zinc-blende BP in F-43m by PET-OMat-S (machine-learned potential) → E_f -0.42 eV per atom; vs expt.: formation enthalpy = -27.6 kcal/mol (cubic, 298 K)
CaBaSe in P4/nmm, #129 by DFT-r2SCAN → E_f -1.55 eV per atom
Tl3AsS4 in R3m by DFT-r2SCAN → E_f -0.37 eV per atom
GaNbTa₂B₄ in P3m1, #156 by DFT-r2SCAN → E_f -0.69 eV per atom
Cd₂RbSb₂ in I4/mmm, #139 by DFT-PBEsol → E_f -0.23 eV per atom
platinous iodide in Pnnm, #58 by r2SCAN+D4 → E_f -0.15 eV per atom; vs expt.: PtI2 (phase not stated): formation enthalpy = -17.15 kJ/mol, or -0.05926 eV/atom (298 K)
Ru₂FeSr₃O₉ in P4/mmm, #123 by DFT-r2SCAN → E_f -2.14 eV per atom
K2Pt2In in C2/c by DFT-r2SCAN → E_f -0.34 eV per atom
RuSb2Te in P21/c by DFT-r2SCAN → E_f -0.31 eV per atom
Ag₂Li₁₀O₇ in I-4m2, #119 by DFT-r2SCAN → E_f -1.58 eV per atom
ordered GaP₀.₂₅As₀.₇₅ in Cm, #8 by DFT-PBE → E_f -0.36 eV per atom
Zr₂VN₃ in P-3m1, #164 by LDA+SOC (remark: doubtful: it includes the strain energy of another functional's geometry) → E_f -1.86 eV per atom